Simulation summary

r²SCAN predicts that tetragonal ordered Mg0.25Zn0.75Ni (#123) has a plasma frequency ω_p of 5.35 eV, an RMS Fermi velocity of 6.89 ×10⁵ m/s, a figure of merit ρ_0λ of 12.2 ×10⁻¹⁶ Ω m², a plasma frequency along the direction where it is lowest of 4.61 eV, a largest principal value of ω_p of 6.59 eV and a resistivity × MFP along the best axis of 7.96 ×10⁻¹⁶ Ω m².

r²SCAN gives monoclinic Ga3ZnBa6 (#11) a plasma frequency ω_p of 1.41 eV, an RMS Fermi velocity of 2.08 ×10⁵ m/s, a figure of merit ρ_0λ of 56.0 ×10⁻¹⁶ Ω m², a plasma frequency along the direction where it is lowest of 1.13 eV, a largest principal value of ω_p of 1.57 eV and a resistivity × MFP along the best axis of 47.3 ×10⁻¹⁶ Ω m².

r²SCAN gives tetragonal Re4SmSi2 (#136) a plasma frequency ω_p of 3.78 eV, an RMS Fermi velocity of 4.23 ×10⁵ m/s, a figure of merit ρ_0λ of 15.4 ×10⁻¹⁶ Ω m², a plasma frequency along the direction where it is lowest of 3.21 eV, a largest principal value of ω_p of 4.72 eV and a resistivity × MFP along the best axis of 10.3 ×10⁻¹⁶ Ω m².

r²SCAN predicts that tetragonal Au2Cu5Pd (#139) has a plasma frequency ω_p of 6.85 eV, an RMS Fermi velocity of 9.64 ×10⁵ m/s, a figure of merit ρ_0λ of 10.7 ×10⁻¹⁶ Ω m², a plasma frequency along the direction where it is lowest of 6.54 eV, a largest principal value of ω_p of 7.43 eV and a resistivity × MFP along the best axis of 9.34 ×10⁻¹⁶ Ω m².

r²SCAN gives monoclinic Ni4TiZrHfAs4 (#6) a plasma frequency ω_p of 1.10 eV, an RMS Fermi velocity of 1.89 ×10⁵ m/s, a figure of merit ρ_0λ of 87.0 ×10⁻¹⁶ Ω m², a plasma frequency along the direction where it is lowest of 0.91 eV, a largest principal value of ω_p of 1.20 eV and a resistivity × MFP along the best axis of 74.4 ×10⁻¹⁶ Ω m².

r²SCAN gives Nb3RuIr2 (Cmmm) a plasma frequency ω_p of 7.04 eV, an RMS Fermi velocity of 5.99 ×10⁵ m/s, a figure of merit ρ_0λ of 6.39 ×10⁻¹⁶ Ω m², a plasma frequency along the direction where it is lowest of 6.82 eV, a largest principal value of ω_p of 7.42 eV and a resistivity × MFP along the best axis of 5.68 ×10⁻¹⁶ Ω m².

r2SCAN+rVV10 predicts that hexagonal BiPdLa (#194) has a plasma frequency ω_p of 0.99 eV, an RMS Fermi velocity of 2.90 ×10⁵ m/s, a figure of merit ρ_0λ of 181 ×10⁻¹⁶ Ω m², a plasma frequency along the direction where it is lowest of 0.60 eV, a largest principal value of ω_p of 1.13 eV and a resistivity × MFP along the best axis of 144 ×10⁻¹⁶ Ω m².

r²SCAN predicts that rhombohedral Al6Ag12Mg (#148) has a plasma frequency ω_p of 5.49 eV, an RMS Fermi velocity of 8.94 ×10⁵ m/s, a figure of merit ρ_0λ of 15.3 ×10⁻¹⁶ Ω m², a plasma frequency along the direction where it is lowest of 5.24 eV, a largest principal value of ω_p of 5.96 eV and a resistivity × MFP along the best axis of 13.0 ×10⁻¹⁶ Ω m².

r²SCAN gives orthorhombic AlNi2Ti3 (#26) a plasma frequency ω_p of 1.43 eV, an RMS Fermi velocity of 1.41 ×10⁵ m/s, a figure of merit ρ_0λ of 38.1 ×10⁻¹⁶ Ω m², a plasma frequency along the direction where it is lowest of 1.09 eV, a largest principal value of ω_p of 1.87 eV and a resistivity × MFP along the best axis of 24.6 ×10⁻¹⁶ Ω m².

r²SCAN predicts that tetragonal Ga2Zr5Ge (#140) has a plasma frequency ω_p of 2.32 eV, an RMS Fermi velocity of 2.46 ×10⁵ m/s, a figure of merit ρ_0λ of 26.6 ×10⁻¹⁶ Ω m², a plasma frequency along the direction where it is lowest of 2.24 eV, a largest principal value of ω_p of 2.36 eV and a resistivity × MFP along the best axis of 25.0 ×10⁻¹⁶ Ω m².

r²SCAN gives orthorhombic Sn2Au3Ge (#36) a plasma frequency ω_p of 4.62 eV, an RMS Fermi velocity of 6.70 ×10⁵ m/s, a figure of merit ρ_0λ of 17.3 ×10⁻¹⁶ Ω m², a plasma frequency along the direction where it is lowest of 4.13 eV, a largest principal value of ω_p of 5.42 eV and a resistivity × MFP along the best axis of 14.3 ×10⁻¹⁶ Ω m².

r²SCAN gives MgGa8Al2 (P-1) a plasma frequency ω_p of 8.26 eV, an RMS Fermi velocity of 11.3 ×10⁵ m/s, a figure of merit ρ_0λ of 8.64 ×10⁻¹⁶ Ω m², a plasma frequency along the direction where it is lowest of 7.69 eV, a largest principal value of ω_p of 8.87 eV and a resistivity × MFP along the best axis of 7.80 ×10⁻¹⁶ Ω m².

r²SCAN gives Hf2RhGa3 (Cm) a plasma frequency ω_p of 3.53 eV, an RMS Fermi velocity of 4.28 ×10⁵ m/s, a figure of merit ρ_0λ of 18.0 ×10⁻¹⁶ Ω m², a plasma frequency along the direction where it is lowest of 3.15 eV, a largest principal value of ω_p of 4.11 eV and a resistivity × MFP along the best axis of 13.9 ×10⁻¹⁶ Ω m².

r²SCAN gives orthorhombic AlZn2Y2 (#65) a plasma frequency ω_p of 4.28 eV, an RMS Fermi velocity of 4.53 ×10⁵ m/s, a figure of merit ρ_0λ of 13.2 ×10⁻¹⁶ Ω m², a plasma frequency along the direction where it is lowest of 3.25 eV, a largest principal value of ω_p of 4.82 eV and a resistivity × MFP along the best axis of 10.1 ×10⁻¹⁶ Ω m².

r²SCAN predicts that Sc3Hf2In3 (Immm) has a plasma frequency ω_p of 2.48 eV, an RMS Fermi velocity of 2.95 ×10⁵ m/s, a figure of merit ρ_0λ of 25.5 ×10⁻¹⁶ Ω m², a plasma frequency along the direction where it is lowest of 1.24 eV, a largest principal value of ω_p of 3.19 eV and a resistivity × MFP along the best axis of 17.3 ×10⁻¹⁶ Ω m².

r2SCAN+rVV10 gives hexagonal BiPtBa (#187) a plasma frequency ω_p of 3.85 eV, an RMS Fermi velocity of 4.84 ×10⁵ m/s, a figure of merit ρ_0λ of 19.4 ×10⁻¹⁶ Ω m², a plasma frequency along the direction where it is lowest of 0.73 eV, a largest principal value of ω_p of 4.68 eV and a resistivity × MFP along the best axis of 13.1 ×10⁻¹⁶ Ω m².